{"compound": "Ba₂SrBiN", "space_group": "P4/mmm", "method": "r²SCAN+rVV10", "unit cell volume (Z = 1) [Å³]": 159.0}
{"compound": "HfSi", "space_group": "Cmcm", "method": "HISS", "unit cell volume (8 atoms) [Å³]": 134.1}
{"compound": "ordered CsK₀.₅Rb₀.₅Se₀.₅S₀.₅", "space_group": "I2₁2₁2₁", "method": "DFT-HSE06", "unit cell volume [Å³]": 1049, "number of atoms in the cell": 24}
{"compound": "SrTa2O6", "space_group": "P-31m", "method": "DFT-HSE06", "unit cell volume (9 atoms) [Å³]": 130.6, "volume per atom [Å³]": 14.51}
{"compound": "C₇Si", "space_group": "P3m1", "method": "GFN1-xTB (tight binding)", "unit cell volume [Å³]": 54.48, "number of formula units Z": 1}
{"compound": "La₂Rh₆B", "space_group": "Fm3̄m", "method": "DFT-r2SCAN", "unit cell volume [Å³]": 582.5, "number of atoms in the cell": 36, "volume per atom [Å³]": 16.18}
{"compound": "ordered Mg₀.₅Zn₀.₅GeO₃", "space_group": "R3", "method": "SevenNet-l3i5 (machine-learned potential)", "unit cell volume (hexagonal axes, 30 atoms) [Å³]": 306.7}
{"compound": "Ca₂ScTaO₆", "space_group": "R3̄", "method": "r²SCAN+D3(BJ)-ATM", "unit cell volume (hexagonal axes) [Å³]": 368.4, "number of atoms in the cell": 30}
{"compound": "BaLa₂TiO₆", "space_group": "C2/m", "method": "DFT-r2SCAN", "unit cell volume (20 atoms) [Å³]": 310.8}
{"compound": "Fe₂SiO₄", "space_group": "Pnma", "method": "RPBE", "unit cell volume [Å³]": 319.8, "number of formula units Z": 4, "volume per atom [Å³]": 11.42}
{"compound": "ordered Mg₀.₅Hg₀.₅Se", "space_group": "Pmn2₁", "method": "WC", "unit cell volume [Å³]": 215.3, "number of atoms in the cell": 8}
{"compound": "HfZr₃Se₈", "space_group": "P3̄m1", "method": "GFN1-xTB (tight binding)", "remark": "doubtful: it relaxed to a cell whose proportions differ from the given one's by over 8%", "unit cell volume [Å³]": 296.7, "number of formula units Z": 1}
{"compound": "KNp₂S₆", "space_group": "Immm", "method": "SevenNet-l3i5 (machine-learned potential)", "unit cell volume [Å³]": 431.2, "number of formula units Z": 2}
{"compound": "B2 CuTi", "space_group": "Pm-3m", "method": "PET-OMat-S (machine-learned potential)", "unit cell volume (2 atoms) [Å³]": 29.10}
{"compound": "TiNbRu₄Al₂", "space_group": "R3̄m", "method": "DFT-PBEsol", "unit cell volume (hexagonal axes) [Å³]": 336.5, "number of formula units Z": 3}
{"compound": "MgY₂F₈", "space_group": "C2/m", "method": "DFT-r2SCAN", "unit cell volume (22 atoms) [Å³]": 283.9, "volume per atom [Å³]": 12.91}
{"compound": "Zr2TaMn3", "space_group": "P4/mmm", "method": "SevenNet-l3i5 (machine-learned potential)", "unit cell volume (Z = 1) [Å³]": 96.79}
{"compound": "CsLiZrF₆", "space_group": "P312", "method": "DFT-PBEsol", "unit cell volume [Å³]": 166.9, "number of formula units Z": 1, "volume per atom [Å³]": 18.55}
{"compound": "ordered Mg₀.₄Hg₀.₆S₀.₂Te₀.₈", "space_group": "R3m", "method": "DFT-r2SCAN", "unit cell volume (hexagonal axes, 30 atoms) [Å³]": 985.3}
{"compound": "Y3TaO7", "space_group": "Cmmm", "method": "SevenNet-l3i5 (machine-learned potential)", "unit cell volume (22 atoms) [Å³]": 304.3}
{"compound": "Mg₃In₂N₄", "space_group": "C2/c", "method": "PET-OMat-S (machine-learned potential)", "unit cell volume (Z = 4) [Å³]": 499.0}
{"compound": "2H-WS2", "space_group": "P63/mmc", "method": "rev-vdW-DF2", "unit cell volume [Å³]": 107.7, "number of atoms in the cell": 6}
{"compound": "HfGeAs", "space_group": "P4/nmm", "method": "MACE-MPA-0 (machine-learned potential)", "unit cell volume [Å³]": 110.6, "number of atoms in the cell": 6}
{"compound": "Cu₂MoO₄", "space_group": "Fd3̄m", "method": "DFT-HSE06", "unit cell volume [Å³]": 664.3, "number of atoms in the cell": 56}